Calculated properties

formula	symmetry	method	remark	result	experiment
TlEu6Ag3Te14	P63/mcm	r2SCAN+rVV10	the magnetic order is undecided	site magnetic moment (max.) 6.92 μB; μ_0M 0.00 T; energy change from FM to the most stable non-FM ordering -1 meV per magnetic atom	-
Ag4MgAl3O8	R-3m	r2SCAN meta-GGA	the magnetic order is undecided	site magnetic moment (max.) 0.12 μB; μ_0M 0.06 T; abs(P(E_F)) 22 %; energy change from FM to the most stable non-FM ordering 1 meV per magnetic atom	-
Mn2VS4	P2/m	r2SCAN+rVV10	the magnetic order is undecided	site magnetic moment (max.) 4.17 μB; μ_0M 0.05 T; abs(P(E_F)) 3 %	-
hexagonal Al6B28Mn7	P6/m	r2SCAN meta-GGA	-	site magnetic moment (max.) 3.47 μB; μ_0M 0.00 T; abs(P(E_F)) 0.00 %; energy change from FM to the most stable non-FM ordering -24 meV per magnetic atom	-
tetragonal Al2Fe5Ga	P4/mmm	r2SCAN meta-GGA	-	site magnetic moment (max.) 2.80 μB; μ_0M 1.41 T; abs(P(E_F)) 42 %; energy change from FM to the most stable non-FM ordering 19 meV per magnetic atom	-
orthorhombic BCoNi2	Pnma	DFT (PBEsol)	-	site magnetic moment (max.) 0.98 μB; μ_0M 0.45 T; abs(P(E_F)) 57 %; energy change from FM to the most stable non-FM ordering 27 meV per magnetic atom	-
SrMnN	Cmcm	r2SCAN meta-GGA	-	site magnetic moment (max.) 2.97 μB; μ_0M 0.00 T; abs(P(E_F)) 0.00 %; energy change from FM to the most stable non-FM ordering -159 meV per magnetic atom	-
trigonal MnPd2	P-3m1	r2SCAN meta-GGA	-	site magnetic moment (max.) 4.01 μB; μ_0M 0.00 T; abs(P(E_F)) 0.00 %; energy change from FM to the most stable non-FM ordering -118 meV per magnetic atom	MnPd2 (orthorhombic, Pnma): ordered moment = 4 μB (powder, for Mn, sample with 32 at% Mn, neutron diffraction)
triclinic MoO6PdRu	P1	r2SCAN meta-GGA	-	site magnetic moment (max.) 0.97 μB; μ_0M 0.00 T; abs(P(E_F)) 6 %	-
rhombohedral Al3FeLu2	R-3m	r2SCAN meta-GGA	-	site magnetic moment (max.) 2.72 μB; μ_0M 0.27 T; abs(P(E_F)) 18 %; energy change from FM to the most stable non-FM ordering 7 meV per magnetic atom	-
epsilon-Co3N	-	r2SCAN meta-GGA	-	site magnetic moment (max.) 1.35 μB; μ_0M 0.00 T; abs(P(E_F)) 0.00 %; energy change from FM to the most stable non-FM ordering -21 meV per magnetic atom	-
Cs8KAu4	I4/m	r2SCAN meta-GGA	the magnetic order is undecided	site magnetic moment (max.) 0.04 μB; μ_0M 0.02 T; abs(P(E_F)) 1 %	-
cubic CoGeMn3	P213	r2SCAN meta-GGA	the magnetic order is undecided	site magnetic moment (max.) 3.73 μB; μ_0M 1.10 T; abs(P(E_F)) 9 %; energy change from FM to the most stable non-FM ordering -18 meV per magnetic atom	-
Cr2NbO6	Pbcn	r2SCAN+U	the magnetic order is undecided	site magnetic moment (max.) 2.14 μB; μ_0M 0.63 T; abs(P(E_F)) 100 %; energy change from FM to the most stable non-FM ordering 1 meV per magnetic atom	-
orthorhombic Cu2O6RuZr	Ibca	r2SCAN+U	-	site magnetic moment (max.) 1.13 μB; μ_0M 0.00 T; energy change from FM to the most stable non-FM ordering -61 meV per magnetic atom	-
orthorhombic CS2TaV	Pnma	r2SCAN meta-GGA	the magnetic order is undecided	site magnetic moment (max.) 0.21 μB; μ_0M 0.00 T; abs(P(E_F)) 0.00 %; energy change from FM to the most stable non-FM ordering -1 meV per magnetic atom	-
In18VMo2O36	P1	r2SCAN meta-GGA	the magnetic order is undecided	site magnetic moment (max.) 0.58 μB; μ_0M 0.02 T; energy change from FM to the most stable non-FM ordering 0.0 meV per magnetic atom	-
orthorhombic CuNi3O6	Cmmm	r2SCAN meta-GGA	-	site magnetic moment (max.) 0.67 μB; μ_0M 0.12 T; abs(P(E_F)) 67 %	-
monoclinic Ga2O3Pd	Cm	r2SCAN meta-GGA	the magnetic order is undecided	site magnetic moment (max.) 0.30 μB; μ_0M 0.02 T; abs(P(E_F)) 15 %; energy change from FM to the most stable non-FM ordering 0.0 meV per magnetic atom	-
orthorhombic Mg3Mn2N4	Pmmn	HSE06 hybrid DFT	the magnetic order is undecided	site magnetic moment (max.) 3.03 μB; μ_0M 0.00 T; energy change from FM to the most stable non-FM ordering -35 meV per magnetic atom	-
Li2Mn4N3	P21/c	r2SCAN meta-GGA	-	site magnetic moment (max.) 3.11 μB; μ_0M 0.00 T; abs(P(E_F)) 0.00 %; energy change from FM to the most stable non-FM ordering -298 meV per magnetic atom	-
orthorhombic CoNiSi	Pnma	r2SCAN meta-GGA	the magnetic order is undecided	site magnetic moment (max.) 1.20 μB; μ_0M 0.00 T; abs(P(E_F)) 0.00 %; energy change from FM to the most stable non-FM ordering -2 meV per magnetic atom	-
hexagonal Fe3Sc2Si	P63/mmc	r2SCAN meta-GGA	-	site magnetic moment (max.) 2.37 μB; μ_0M 0.00 T; abs(P(E_F)) 0.00 %; energy change from FM to the most stable non-FM ordering -53 meV per magnetic atom	-
monoclinic Co3N4Ti2Y	C2/m	r2SCAN meta-GGA	the magnetic order is undecided	site magnetic moment (max.) 2.12 μB; μ_0M 0.52 T; abs(P(E_F)) 46 %; energy change from FM to the most stable non-FM ordering 0.0 meV per magnetic atom	-